Simulation summary

DFT (PBEsol) predicts that hexagonal hafnium diboride has a cell volume of 29.20 Å³, a number of atoms in the cell of 3 and a volume per atom of 9.732 Å³.
r2SCAN meta-GGA gives orthorhombic Zn4Ta2O9 (#60) a unit cell volume (Z = 4) of 660.6 Å³.
r2SCAN meta-GGA predicts that YGaCO (C2/m) has a cell volume of 218.9 Å³ and a number of formula units Z of 4.
DFT-LDA gives monoclinic Mg2CdC3N6 (#12) a unit cell volume of 268.9 Å³ and a number of formula units Z of 2.
DFT-LDA gives tetragonal Hf2AuAl (#139) a unit cell volume of 142.9 Å³, a number of atoms in the cell of 8 and a volume per atom of 17.86 Å³.
PET-MAD-S 1.6 (machine-learned potential) predicts that RbN3 (P4/mmm) has a unit cell volume of 78.49 Å³ and a number of formula units Z of 1.
r²SCAN+U predicts that rhombohedral Fe3MoO6 (#148) has a unit-cell volume (hexagonal axes, Z = 6) of 636.0 Å³.
r2SCAN meta-GGA gives tetragonal Hf2InGa2 (#127) a unit cell volume of 188.0 Å³ and a number of atoms in the cell of 10.
DFT-LDA predicts that tetragonal AuInS2 (#115) has a conventional cell volume (4 atoms) of 91.73 Å³.
HSEsol predicts that hexagonal Os6BSi2 (#189) has a volume of the unit cell (Z = 1) of 111.0 Å³.
r2SCAN meta-GGA predicts that rhombohedral VMo5ZrN7 (#160) (remark: doubtful) has a unit cell volume (hexagonal axes, Z = 3) of 436.6 Å³.
PET-OMat-S (machine-learned potential) gives orthorhombic NiPtSi2 (#31) a unit-cell volume (Z = 2) of 110.6 Å³ and a volume per atom of 13.82 Å³.
DFT (PBE) predicts that AgAlS2 (P3m1) has a unit cell volume of 74.76 Å³ and a number of formula units Z of 1.
HSE06 hybrid DFT gives Zr6MnSn2 (P-62m) a unit cell volume (9 atoms) of 192.3 Å³.
r²SCAN+rVV10 predicts that tetragonal Ba7SrTi8O24 (#107) has a unit-cell volume of 1014 Å³ and a number of atoms in the cell of 80.
r2SCAN meta-GGA gives Eu3Sc2O7 (Cmc21) a volume of the unit cell of 653.8 Å³ and a number of formula units Z of 4.